First-principles data

Task: estimate the r²SCAN+rVV10 result for K3Sc3USe8 (space group No. 166).
Answer: effective density of valence states at 300 K 2.7e+19 per cm³, distance to the next valence band of its spin 0.42 eV and distance to the valence top of the other spin 1.08 eV

Q: What does r²SCAN+U give for Ba2Mg2MnF10 (space group C2/m)?
A: The effective density of valence states at 300 K is 6.7e+20 per cm³, the distance to the next valence band of its spin is 0.22 eV and the distance to the valence top of the other spin is 2.66 eV.

Q: What does DFT-r2SCAN give for BaIrTeO6 (space group No. 149)?
A: The effective density of valence states at 300 K is 2.9e+20 per cm³, the distance to the next valence band of its spin is 0.00 eV and the distance to the valence top of the other spin is 0.22 eV.

Task: estimate the r²SCAN+rVV10 result for TlCeS2 (space group R-3m).
Answer: effective density of valence states at 300 K 2.2e+21 per cm³, distance to the next valence band of its spin 1.58 eV and distance to the valence top of the other spin 1.09 eV

Q: What does r²SCAN+U give for V(SO4)2 (space group No. 1)?
A: The effective density of valence states at 300 K is 7.7e+20 per cm³, the distance to the next valence band of its spin is 0.21 eV and the distance to the valence top of the other spin is 0.78 eV.

Q: What does DFT-r2SCAN give for PbCuPuS3 (space group No. 11)?
A: The effective density of valence states at 300 K is 7.4e+19 per cm³, the distance to the next valence band of its spin is 0.00 eV and the distance to the valence top of the other spin is 0.83 eV.

Q: What does r²SCAN+U give for CsScVF6 (space group Imma)?
A: The effective density of valence states at 300 K is 2.7e+20 per cm³ and the distance to the next valence band of its spin is 0.18 eV.

Task: estimate the r²SCAN+U result for LiVF4 (space group No. 13).
Answer: effective density of valence states at 300 K 3.1e+21 per cm³ and distance to the next valence band of its spin 0.00 eV

Task: estimate the r²SCAN+U result for NaCoRhF6 (space group No. 149).
Answer: effective density of valence states at 300 K 1.4e+21 per cm³, distance to the next valence band of its spin 0.00 eV and distance to the valence top of the other spin 0.03 eV

Q: What does DFT-r2SCAN give for LiGdP2S6 (space group No. 2)?
A: The effective density of valence states at 300 K is 6.4e+19 per cm³, the distance to the next valence band of its spin is 0.19 eV and the distance to the valence top of the other spin is 0.04 eV.

Q: What does r²SCAN+U+rVV10 give for K2MnVBr6 (space group No. 14)?
A: The effective density of valence states at 300 K is 2.3e+20 per cm³, the distance to the next valence band of its spin is 0.00 eV and the distance to the valence top of the other spin is 1.46 eV.

Task: estimate the r²SCAN+U result for natrochalcite-type NaNi2H3S2O10.
Answer: effective density of valence states at 300 K 1.3e+20 per cm³, distance to the next valence band of its spin 0.46 eV and distance to the valence top of the other spin 0.55 eV

Q: What does r²SCAN+rVV10 give for CsRb2CuCl5 (space group Ibam)?
A: The effective density of valence states at 300 K is 1.4e+20 per cm³, the distance to the next valence band of its spin is 0.00 eV and the distance to the valence top of the other spin is 0.17 eV.

Task: estimate the r²SCAN+U+rVV10 result for WF5 (space group C2/c).
Answer: effective density of valence states at 300 K 8.2e+20 per cm³ and distance to the next valence band of its spin 0.01 eV